First-principles data

Au3Cs5H [I4/mcm, No. 140] was studied in r2SCAN, where its total DOS at the Fermi energy calculated with SOC equals 0.45 per eV per atom. Au4Ca3Sr [P4/mmm, No. 123] was studied in r2SCAN, where its total DOS at the Fermi energy calculated with SOC equals 0.67 per eV per atom. SrAuAl6 [P4/mmm] was studied in r2SCAN, where its total DOS at the Fermi energy calculated with SOC equals 0.20 per eV per atom. Zr2MoPt [P4/mmm] was studied in r2SCAN, where its total DOS at the Fermi energy calculated with SOC equals 0.64 per eV per atom. Within r2SCAN, Ca2PtB10 [Pbam] is found to have a total DOS at the Fermi energy calculated with SOC of 0.04 per eV per atom and a cohesive energy with SOC of 5.98 eV/atom. InPd5Pt6 [Immm, No. 71] was studied in r2SCAN, where its total DOS at the Fermi energy calculated with SOC equals 1.29 per eV per atom. Within r2SCAN+rVV10, Ag2MnTe3 [C2/c, No. 15] is found to have a total DOS at the Fermi energy calculated with SOC of 0.32 per eV per atom. Ti2Pd8Sb [C2/m] was studied in r2SCAN, where its total DOS at the Fermi energy calculated with SOC equals 0.55 per eV per atom.